Computed values

crystal	space group	theory	states at the Fermi level per eV per atom of its element (Pd 4d)	states at the Fermi level per eV per atom of its element (As 4s)	states at the Fermi level per eV per atom of its element (As 4p)
Pd3As2	Ibam	r²SCAN	0.25	0.036	0.47